DFT results

Crystal  Symmetry  Theory  Result
SrLa3Ta2V2O12  P1  r²SCAN  conventional cell volume (Z = 1) 256.8 Å³
C4 Nb1 V3  P4/mmm  PBE  conventional cell volume (Z = 1) 77.55 Å³; volume per atom 9.694 Å³
Cd1 Te2 Zn1  P-4m2  rev-vdW-DF2  conventional cell volume 130.8 Å³; number of formula units Z 1
β-cristobalite SiO2  I-42d  LDA  conventional cell volume 156.5 Å³; number of atoms in the cell 12